Simulation summary

TlGaAl3As5 [Imm2] was studied in GFN1-xTB (tight binding), where its lowest zone-center optical phonon frequency (negative if imaginary) equals 20.48 cm⁻¹.

Mo2ReSSe5 [Cm] (-2.4% biaxial strain in the (001) plane, other dimensions held) was studied in rVV10, where its lowest zone-center optical phonon frequency (negative if imaginary) equals 61.51 cm⁻¹.

Within MACE-MPA-0 (machine-learned potential), BaMg2Pt [R3m] is found to have a lowest zone-center optical phonon frequency (negative if imaginary) of 58.39 cm⁻¹.

Within DFT-PBEsol, hexagonal NbB2 ([11-20]–[0001] shear strain: +2.4%) is found to have a lowest zone-center optical phonon frequency (negative if imaginary) of 424.0 cm⁻¹.

BiBr3 [C2/m] (+0.5% biaxial strain in the (001) plane) was studied in r²SCAN+rVV10, where its lowest zone-center optical phonon frequency (negative if imaginary) equals 34.39 cm⁻¹.

Nb1 W5 [P-3m1, no. 164] was studied in DFT-PBEsol, where its lowest zone-center optical phonon frequency (negative if imaginary) equals 152.3 cm⁻¹, its basal-plane ρe-ph at 300 K equals 3.924 μΩ-cm, its phonon-limited resistivity along the c axis at 300 K equals 4.015 μΩ-cm, its λe-ph equals 0.210 and its mean free path of electrons at 300 K equals 23.67 nm.

Within DFT-PBEsol, Ag2 Hf1 Pt1 [I4/mmm, no. 139] is found to have a lowest zone-center optical phonon frequency (negative if imaginary) of 99.05 cm⁻¹, a basal-plane ρe-ph at 300 K of 23.79 μΩ-cm, a phonon-limited resistivity along the c axis at 300 K of 69.41 μΩ-cm, a λe-ph of 0.349 and a mean free path of electrons at 300 K of 8.025 nm.

Within MACE-MPA-0 (machine-learned potential), chalcopyrite CdSnP2 [I-42d] (+4.5% shear strain between [110] and [001]) is found to have a lowest zone-center optical phonon frequency (negative if imaginary) of 51.65 cm⁻¹.

Within DFT-HSE06, MgTi5 [P-6m2] (at 10 GPa) is found to have a lowest zone-center optical phonon frequency (negative if imaginary) of 55.65 cm⁻¹.

Within CAM-B3LYP, Hg2 S5 Se1 Zn4 [R3m, no. 160] is found to have a lowest zone-center optical phonon frequency (negative if imaginary) of 25.61 cm⁻¹.

Ba1 Cr1 O6 Sr1 Ta1 [F-43m, no. 216] (P = 8 GPa) was studied in MACE-MPA-0 (machine-learned potential) (remark: not the ground state), where its lowest zone-center optical phonon frequency (negative if imaginary) equals 12.63 cm⁻¹.

Within DFT-PBEsol, Al1 Hg2 [Cmmm, no. 65] is found to have a lowest zone-center optical phonon frequency (negative if imaginary) of -51.78 cm⁻¹.

ordered CuIn0.5Ga0.5S2 [I-4, no. 82] (-1.5% [110] uniaxial strain) was studied in DFT-r2SCAN, where its lowest zone-center optical phonon frequency (negative if imaginary) equals 75.53 cm⁻¹.

Ni3 Zr2 [Cmce, no. 64] was studied in DFT-PBEsol, where its lowest zone-center optical phonon frequency (negative if imaginary) equals 73.25 cm⁻¹.

Within DFT-r2SCAN, C1 O1 Sc1 Y1 [P63mc, no. 186] is found to have a lowest zone-center optical phonon frequency (negative if imaginary) of 79.81 cm⁻¹, a mean high-frequency relative permittivity of 7.665 and a long-wavelength index of refraction (isotropic average) of 2.768.

Within DFT (LDA), Pd1 S4 Sn1 [C2/m, no. 12] is found to have a lowest zone-center optical phonon frequency (negative if imaginary) of 105.5 cm⁻¹.

Ir1 Mo1 Ni1 W1 [Pmmm, no. 47] was studied in SevenNet-l3i5 (machine-learned potential), where its lowest zone-center optical phonon frequency (negative if imaginary) equals 87.70 cm⁻¹.

Within DFT-r2SCAN, HfFe5 [Cmmm] is found to have a lowest zone-center optical phonon frequency (negative if imaginary) of 123.2 cm⁻¹.

Within HSE12s, Ag1 Zn5 [P4/mmm, no. 123] is found to have a lowest zone-center optical phonon frequency (negative if imaginary) of 55.54 cm⁻¹.

Al1 La1 Y1 Zn1 [F-43m, no. 216] was studied in DFT-r2SCAN, where its lowest zone-center optical phonon frequency (negative if imaginary) equals 106.8 cm⁻¹.

Al1 Cd3 O6 Sc1 [R3m, no. 160] (P = 16 GPa) was studied in MACE-MPA-0 (machine-learned potential), where its lowest zone-center optical phonon frequency (negative if imaginary) equals -34.23 cm⁻¹.

Within PET-MAD-S 1.6 (machine-learned potential), ordered PbS0.2Se0.4Te0.4 [R3m, no. 160] is found to have a lowest zone-center optical phonon frequency (negative if imaginary) of 25.20 cm⁻¹.

CuYIn [P63/mmc] was studied in DFT-HSE06, where its lowest zone-center optical phonon frequency (negative if imaginary) equals 46.02 cm⁻¹.

Within DFT (LDA), Al3 Ni2 Pt1 [P4/mmm, no. 123] is found to have a lowest zone-center optical phonon frequency (negative if imaginary) of 92.84 cm⁻¹.